r2SCAN gives SrGeSeO6 in P312, No. 149 (evaluated at temperature T = 300 K) a frequency at which the normalised accumulated lattice thermal conductivity reaches 50% of 85 1/cm and a frequency at which the normalised accumulated lattice thermal conductivity reaches 90% of 228 1/cm. r2SCAN gives Cu2ZnSiTe2Se2 in Fmm2, No. 42 (evaluated at temperature T = 300 K) a median mean free path Λ of thermal energy carriers of 110 nm, a median vg of heat-carrying phonons of 2.1 km s⁻¹ and a median relaxation time of heat-carrying phonons of 43 ps. r²SCAN+U predicts that FeAl2SnO6 in P1 has a mean atoms-in-molecules (AIM) charge on Fe of 1.48 e, a mean atoms-in-molecules (AIM) charge on Al of 2.59 e, a mean atoms-in-molecules (AIM) charge on Sn of 2.53 e and a mean atoms-in-molecules (AIM) charge on O of -1.53 e. r2SCAN predicts that Na2Y2B2TeO10 in P21/c, No. 14 has a highest polar LO phonon frequency of 1463 1/cm. HSE06 gives mobile holes (h⁺) in dysprosium molybdenum boride (DyMoB4) in Pbam, No. 55 a peak τ-scaled power factor σS²/τ at 300 K of 18 ×10¹⁰ W/(m K² s), a peak τ-scaled power factor σS²/τ at 600 K of 31 ×10¹⁰ W/(m K² s) and a peak τ-scaled power factor σS²/τ at 900 K of 42 ×10¹⁰ W/(m K² s). r²SCAN with HSE06's shift gives amorphous Si20As9Te71 (remark: a learned potential made the glass; this method failed a lab check: Tauc gap, between like materials) a calculated optical gap E_opt from Tauc extrapolation of 0.847 eV. PBEsol predicts that dysprosium platinum antimonide (DyPtSb) in I-4m2, No. 119 (under 6 GPa pressure) has a total magnetic moment per atom of 0.00 μB per atom. r²SCAN+rVV10 with HSE06 band edges gives TiO2(100) [P42/mnm] on top of cubic ZnSe2(100) a VBO (TiO2 relative to ZnSe2) of -2.52 eV and a CBO (TiO2 relative to ZnSe2) of -0.80 eV. PBEsol predicts that Mg4B15Ge in P1, No. 1 (two widely spaced dopants) (remark: doubtful: the reference from which the result counts may be unsound) has a binding energy Eb of the defect pair (negative for attraction) of -1.573 eV. PBEsol predicts that intermetallic PdAuIn2 in P4/mmm, No. 123 (under 15 GPa pressure) has a frequency of the lowest Γ-point optical mode (negative values denote imaginary frequencies) of 84.25 1/cm. r2SCAN predicts that strontium gallium nitride (Sr6GaN5) in P63/mcm, No. 193 has a bandgap at 300 K computed with the r²SCAN functional of 0.30 eV. r²SCAN+rVV10 gives Cu2Ga2Te3Se in C2, No. 5 a mean Bader basin volume V_Bader of Cu of 16.4 Å^3, a mean Bader basin volume V_Bader of Ga of 17.2 Å^3, a mean Bader basin volume V_Bader of Te of 35.8 Å^3 and a mean Bader basin volume V_Bader of Se of 29.3 Å^3.